- Mg2Ga2Se5 (space group P-3m1), at 300 K: r²SCAN+rVV10 median speed (heat carriers along the worst direction) 1.3 km/s, median lifetime (heat carriers along the worst direction) 53 ps
- amorphous GeTeSe (atomic ratio Ge:Te:Se = 33:16:51): r²SCAN+rVV10 (remark: a learned potential made the glass; its conductivities tend to be high) Cahill-Pohl minimum thermal conductivity at 300 K 0.27 W/(m K), Cahill-Pohl minimum thermal conductivity at high temperature 0.27 W/(m K), longitudinal speed of sound 2.28 km/s, transverse speed of sound 1.25 km/s
- Rh3Co3Ta2 (space group Pmmm): r2SCAN elastic constant (C44) 182 GPa, elastic constant (C55) 160 GPa, elastic constant (C66) 153 GPa
- Ga3Y7N2 (space group Cmmm): r2SCAN colour CIELAB (L*) 77, colour CIELAB (a*) 0.00, colour CIELAB (b*) 0.00, colour CIELAB (C*) 0.00
- W3Si4C7 (space group R3m), at 7.5 GPa: v2-sregTM calculated band gap 0.00 eV
- Be2Si2As3P (space group C2): r2SCAN strongest infrared line 527 cm-1, strongest infrared line's intensity 487 km/mol, total infrared intensity 1985 km/mol, highest polar longitudinal frequency 575 cm-1
- Hf3S2SeTe3 (space group P31m), atomically thin sheet, 1 layer: sX-LDA calculated band gap 0.17 eV
- Hf4VSn3 (space group I4/mcm): r2SCAN net magnetic moment 0.00 μB per atom
- SnCu2Se2Te (space group Imm2): r2SCAN lattice constant a 4.164 Å, lattice constant b 12.31 Å, lattice constant c 5.842 Å, density 5.892 g/cm³, mean distance to the nearest neighbour 2.470 Å
- ScCrRu2C (space group P4/mmm): r2SCAN net magnetic moment 0.00 μB per atom
- Sb16Se21S3 (space group P-1): r²SCAN+rVV10 elastic constant (C24) 0.1 GPa, elastic constant (C25) 0.0 GPa, elastic constant (C26) 8.3 GPa, elastic constant (C34) 0.1 GPa, elastic constant (C35) -0.1 GPa, elastic constant (C36) 0.6 GPa
- SnAg3Sr2 (space group Pmc21): r2SCAN states at Fermi level with spin-orbit coupling 0.61 per eV per atom